Calculated properties

PBEsol+DMFT gives Au3Co2Hf3 [P-62m, hexagonal] an electronic heat capacity coefficient γ of 13.424 mJ/(mol K²).

PBEsol+DMFT predicts that NbHfSi2C4 [P3m1, trigonal] has an electronic heat capacity coefficient γ of 8.584 mJ/(mol K²).